DFT results

According to r2SCAN, AuSb3Ti2Zn (Cm) has a net moment per formula unit of 0.00 μB.
At the PBEsol level, Cl6K2Mo (Fm-3m) (remark: other calculations of this phase find no net moment) shows a net moment per formula unit of 2.00 μB.
According to PBE, FeMnO8Ti4 (F-43m) (remark: another spin order may be lower) has a net moment per formula unit of 5.81 μB.
At the r2SCAN level, BaCuRu5O11 (P63mc) shows a net moment per formula unit of 0.00 μB.
According to r2SCAN+rVV10, Cs5Hg19 (I4/m) has a net moment per formula unit of 0.00 μB.
According to r2SCAN, Au2Cr3Ir2 (P4/mmm) has a net moment per formula unit of 0.00 μB.
According to r2SCAN, KAu3Hf2O6 (C2/m) has a net moment per formula unit of 0.00 μB.
According to r2SCAN, K4TeAt2 (I4/mmm) has a net moment per formula unit of 0.00 μB.
According to r2SCAN, BY5 (P2_1/c) (remark: the magnetic order is undecided) has a net moment per formula unit of 2.13 μB.
According to PBE+U, Cu2MnSiO4 (Pc) (remark: another spin order may be lower) has a net moment per formula unit of 5.00 μB.
At the r2SCAN level, BKO3Sn (P-3m1) shows a net moment per formula unit of 0.00 μB.
According to rev-vdW-DF2, InGaTe (P21/m) has a net moment per formula unit of 0.00 μB.
According to r2SCAN, Ag2F2KN2O6Rb (Imm2) has a net moment per formula unit of 0.00 μB.
According to HSE06, CoFePt2 (P4/mmm) has a net moment per formula unit of 6.47 μB.
At the r2SCAN level, Ag6ClF3Mo2O7 (P3m1) shows a net moment per formula unit of 0.00 μB.
According to SOGGA, tetragonal BFe2 has a net moment per formula unit of 3.26 μB.